Simulation summary

| crystal | symmetry | case | functional | remark | result | observed |
|---|---|---|---|---|---|---|
| amorphous Si84C16 (2.512 g/cm3) | - | - | r2SCAN+rVV10 | a learned potential made the glass; this method failed its lab check; its conductivities tend to be low | diffuson thermal conductivity (Allen-Feldman) at 300 K 0.766 W/m·K; thermal diffusivity α at 300 K 0.418 mm²/s | - |
| Ca2Au | Pnma, no. 62 | - | r2SCAN | - | average volume per atom 29 Å3/atom | - |
| RbCuPdF5 | Imma | - | r2SCAN | - | calculated minimum direct band gap 0.06 eV | - |
| Y6PtTe3S2 | C2/m, no. 12 | - | r2SCAN+rVV10 | - | B0 67 GPa | - |
| Sc3RuIn3Si2 | P-62m, no. 189 | - | r2SCAN | - | unscreened free-carrier plasma energy ħω_p 2.51 eV; lowest of the three principal unscreened plasma energies 2.40 eV; energy of the lowest plasmon mode 14.06 eV; total solar absorptance of an opaque surface 50 %; T_vis of a 10 nm film 20 %; hyperbolic spectral bandwidth Δ(ħω) 0.00 eV | - |
| LaScMg6 | P4/mmm | - | r2SCAN | - | volume-specific absorption cross-section σ_abs/V of a small sphere in H₂O (400–700 nm) 24 μm²/μm³; volume-specific absorption cross-section σ_abs/V of a small sphere in H₂O (700–1350 nm) 5.7 μm²/μm³ | - |
| Rb2HoTmS4 | P2/m | - | r2SCAN+rVV10 | 4f levels left out | energy above hull (E_hull) 0.0 meV/atom; crystallographic density Dx 5.00 g/cm^3 | - |
| Ba2InOsO6 | Fm-3m | - | r2SCAN | - | energy above hull (E_hull) 0.0 meV/atom; crystal binding energy relative to isolated atoms 5.39 eV per atom; crystallographic density Dx 8.03 g/cm^3; formation energy with SOC -2.228 eV per atom | - |
| CsFeS2 | Immm, no. 71 | - | HSE06 | - | calculated minimum direct band gap 2.78 eV | - |
| Ti2Co | I4/mmm | at 8 GPa | PBEsol | without LO-TO splitting | maximum zone-center phonon frequency (no LO-TO splitting) 352 cm-1 | - |
| lanthanum cobaltate | C2/c, no. 15 | - | r2SCAN+U | - | net magnetization 0.0 μ_B/atom | LaCoO3 (phase not stated): saturation moment per atom 0.14 μB (film, 10 K, epitaxially strained on LSAT(111)) |
| Cu2HgSnTe2S2 | C2, no. 5 | - | HSE06 | - | calculated minimum direct band gap 0.56 eV; calculated Eg (with SOC) 0.47 eV | - |
| As2SeS2 | P2_1/c, no. 14 | interstitial S | HSE06 | further charges may be stable | (+2/0) level relative to the valence band maximum 0.10 eV; (+2/0) level's depth below the conduction band minimum 1.69 eV | - |
| Ni2CrTe3 | P2_1/m, no. 11 | - | r2SCAN+rVV10 | - | B0 34 GPa | - |
| P-43m Cu3VS4(110) on Fd-3m La2Zr2O7(110) | - | - | r2SCAN+rVV10 with HSE06 band edges | - | valence-band offset (Cu3VS4 minus La2Zr2O7) 2.15 eV; conduction-band offset (Cu3VS4 minus La2Zr2O7) -1.40 eV | - |
| NbAs2 | C2/m | +0.5% biaxial strain in the (001) plane | r2SCAN | - | lowest zone-centre optic mode frequency (negative when imaginary) 133.6 cm-1 | - |
| Zr2TiPd4Sb4 | I-42m, no. 121 | - | r2SCAN | - | first-neighbor distance r(Ti–Pd) 2.60 Å; first-neighbor distance r(Pd–Sb) 2.69 Å; first-neighbor distance r(Zr–Pd) 2.71 Å | - |
| V5Cu | P4/mmm, no. 123 | - | BLYP | - | D(E) averaged from about 0.2 eV below to about 0.2 eV above EF 1.324 states/eV per atom | - |
| Sc2Ni2Si | Immm, no. 71 | - | r2SCAN | - | modulus of elasticity in shear 47.1 GPa; Young's modulus E 126 GPa; Poisson's ratio ν 0.34; crystallographic density Dx 5.12 g/cm^3; hydrostatic bulk modulus 127 GPa; universal anisotropy index A^U 1.8 | - |
| Ga5As2PS3 | Pmm2, no. 25 | - | r2SCAN | - | highest linear electro-optical (Pockels) coefficient 2.49 pm/V; largest product of the cubed refractive index and the Pockels coefficient 53.6 pm/V; maximum electro-optic figure of merit n³r/ε (ε along the field) 4.69 pm/V | - |
| Ba2RuRhGe2 | P-4m2, no. 115 | [100] axis strained by +1%, remaining dimensions unchanged | HSE06 | - | D(E) averaged from about 0.2 eV below to about 0.2 eV above EF 0.709 states/eV per atom; elastic strain energy 1.085 meV/atom; uniaxial stress (+ tensile, − compressive) 1.148 GPa | - |
| ordered Pd7Sb0.5As0.5 | Amm2, no. 38 | recoil-free γ-ray resonance absorption by antimony-121 | r2SCAN | - | δIS (Sb, rel. to InSb) 1.83 mm/s; e²qQ for Sb 0.63 mm/s; Vzz(Sb) -1.44 ×10²¹ V/m²; asymmetry parameter η of the Sb EFG tensor 0.25 | - |
| La3Ta2N5Se2 | I4/mmm, no. 139 | (101)-oriented surface, terminated by half a layer of La, with N beneath | r2SCAN | - | calculated surface bandgap Eg 0.48 eV | - |
| Mn3Ni4Sn | R-3m, no. 166 | - | r2SCAN | - | logarithmic derivative of the magnetic moment with respect to volume 0.41; hydrostatic bulk modulus 149 GPa | - |